First-principles data

- Sr2CaAl3 (space group P4/mmm): PBEsol volume of the conventional unit cell 166.6 Å³, number of formula units Z 1
- vacancy-ordered double perovskite Cs2TeBr6: r2SCAN volume of the conventional unit cell (36 atoms) 1357 Å³
- W2SiGe (space group Pmmm): PBE volume of the conventional unit cell (4 atoms) 61.10 Å³
- AlB2-type ZrB2: PBEsol volume of the conventional unit cell (3 atoms) 30.27 Å³
- LaY4Pd3 (space group P4/mmm): r2SCAN volume of the conventional unit cell 200.1 Å³, number of atoms in the cell 8
- Li7O2Cl3 (space group I4/mmm): rSCAN volume of the conventional unit cell 297.4 Å³, number of atoms in the cell 24
- ordered chalcopyrite ZnSnP2: HSEsol volume of the conventional unit cell 354.7 Å³, number of atoms in the cell 16
- YTiMoIr2 (space group I-4m2): r2SCAN+D3(BJ)-ATM volume of the conventional unit cell 190.9 Å³, number of formula units Z 2